Formula & Symmetry & Theory & Result \\
\hline
C₁₀H₆Cl₂N₄ & P1̄ & rVV10 & unit cell volume 501.6 Å³; number of formula units Z 2 \\
MnBr2Cl & Pnna & r2SCAN+U+rVV10 & unit cell volume (16 atoms) 407.2 Å³ \\
Li₃Nb₂VCo₃Al₃ & Cc & PET-OMat-S (machine-learned potential) & unit cell volume 632.3 Å³; number of atoms in the cell 48; volume per atom 13.17 Å³ \\
BaAu2GeS2Se2 & P21212 & HSE06 & unit cell volume 436.0 Å³; number of formula units Z 2 \\
Cr₈Ta & I4/mmm & MACE-MPA-0 (machine-learned potential) & unit cell volume 227.5 Å³; number of formula units Z 2 \\
La₄Y₂O₉ & R3 & PBEsol & unit cell volume (hexagonal axes) 678.5 Å³; number of formula units Z 3; volume per atom 15.08 Å³ \\
tetragonal CsPb₂Br₅ & I4/mcm & vdW-DF2 & unit cell volume (Z = 4) 1205 Å³; volume per atom 37.65 Å³ \\
Pt₄Zn₃Ge₃Si₂ & P4̄3m & r2SCAN & unit cell volume 204.1 Å³; number of formula units Z 1 \\
GeSi₄C₅ & P3m1 & PBEsol & unit cell volume (10 atoms) 106.5 Å³; volume per atom 10.65 Å³ \\
Bi3Sb & Pnma & r2SCAN+D4 & unit cell volume (16 atoms) 548.8 Å³ \\
TiW2 & P-3m1 & MACE-MPA-0 (machine-learned potential) & unit cell volume 48.27 Å³; number of atoms in the cell 3; volume per atom 16.09 Å³ \\
Mg₂WSe₅ & P1 & r2SCAN+rVV10 & unit cell volume (Z = 10) 1822 Å³ \\